Calculated properties

DFT (r2SCAN) gives LaCoRuGe2 [I-4m2] a cell volume of 179.7 Å³ and a number of formula units Z of 2.
PET-OMat-S (machine-learned potential) predicts that Ir$_4$ScGd [F$\bar{4}$3m] has a cell volume of 423.6 Å³, a number of atoms in the cell of 24 and a volume per atom of 17.65 Å³.
DFT (LDA) predicts that CSi$_2$O$_6$ [C2] has a cell volume (Z = 2) of 180.9 Å³.
DFT (PBEsol) gives TlNaKPO$_4$ [I$\bar{4}$] a cell volume (Z = 2) of 252.8 Å³.
DFT (PBE) predicts that Hg$_2$S [Pn$\bar{3}$m] has a cell volume (6 atoms) of 234.9 Å³.
DFT (r2SCAN) predicts that K2UGeO6 [P42/m] has a cell volume of 324.6 Å³ and a number of formula units Z of 2.
vdW-DF3-opt2 predicts that delta-SnCsI$_3$ has a cell volume of 858.8 Å³, a number of formula units Z of 4 and a volume per atom of 42.94 Å³.
r²SCAN+D3 gives cubic Laves phase Al$_2$La a cell volume (24 atoms) of 528.2 Å³.
DFT (r2SCAN) gives LaLiNH [P3m1] a cell volume (4 atoms) of 66.08 Å³.
DFT (r2SCAN) gives V4W [I4/m] a cell volume of 137.8 Å³ and a number of formula units Z of 2.
DFT (r2SCAN) gives TiLaNaO$_4$ [P4/nmm] a cell volume (Z = 2) of 185.1 Å³.
DFT (r2SCAN) gives PbHf$_3$B$_5$ [P$\bar{6}$m2] a cell volume (Z = 2) of 227.3 Å³ and a volume per atom of 12.63 Å³.
DFT (PBEsol) gives Rb4PtNiH4 [P4/mmm] a cell volume (Z = 1) of 219.3 Å³.
r²SCAN+U predicts that wolframite-type WNiO$_4$ has a cell volume of 128.6 Å³, a number of atoms in the cell of 12 and a volume per atom of 10.72 Å³.
r²SCAN+rVV10 gives HfZrSn2S8 [P2/m] a cell volume of 275.4 Å³ and a number of atoms in the cell of 12.
SCAN gives ZnRhMg [Imma] a cell volume (12 atoms) of 183.1 Å³.
r²SCAN+rVV10 predicts that Cd5Al4S11 [C2] has a cell volume of 921.6 Å³ and a number of atoms in the cell of 40.
DFT (r2SCAN) gives LuScGeSiO7 [P1] a cell volume of 137.7 Å³, a number of atoms in the cell of 11 and a volume per atom of 12.52 Å³.
MS2 gives VGaO$_4$ [I4$_1$/amd] a cell volume (Z = 4) of 276.4 Å³ and a volume per atom of 11.52 Å³.
DFT (r2SCAN) gives AuLaBa$_2$ [Pmmn] a cell volume of 359.8 Å³, a number of atoms in the cell of 8 and a volume per atom of 44.97 Å³.
DFT (r2SCAN) predicts that Cr$_3$B$_2$ [P4/mbm] has a cell volume of 88.90 Å³, a number of atoms in the cell of 10 and a volume per atom of 8.890 Å³.
DFT (r2SCAN) predicts that AgCuY [C2/m] has a cell volume of 235.6 Å³ and a number of formula units Z of 4.
r²SCAN+SOC predicts that TiBaLi$_2$O$_4$ [I$\bar{4}$2m] has a cell volume (16 atoms) of 212.6 Å³ and a volume per atom of 13.29 Å³.
DFT (PBEsol) predicts that CdAl$_2$Ir$_{21}$ [Immm] has a cell volume of 680.3 Å³, a number of formula units Z of 2 and a volume per atom of 14.17 Å³.
r²SCAN+U predicts that SrCuAsO$_4$F [P2$_1$2$_1$2$_1$] has a cell volume (32 atoms) of 411.2 Å³.
DFT (r2SCAN) gives D022 Al$_3$Ti [I4/mmm] a cell volume (8 atoms) of 125.2 Å³ and a volume per atom of 15.65 Å³.
DFT (r2SCAN) gives Cu$_3$AuLi$_2$ [P4/mmm] a cell volume (6 atoms) of 79.44 Å³.
DFT (r2SCAN) predicts that LaY2ScNi4 [Pmm2] has a cell volume (8 atoms) of 158.3 Å³.
DFT (PBEsol) predicts that MgCd2ZnTe4 [P3m1] has a cell volume of 258.0 Å³, a number of formula units Z of 1 and a volume per atom of 32.25 Å³.
DFT (r2SCAN) predicts that Al$_5$Au$_2$Mg$_3$ [C2/m] has a cell volume (Z = 8) of 1468 Å³.
DFT (PBEsol) gives MnMgRbCl$_6$ [C2] a cell volume (Z = 2) of 504.9 Å³.
DFT (PBEsol) predicts that AgHg$_3$ [Pmm2] has a cell volume of 82.31 Å³ and a number of atoms in the cell of 4.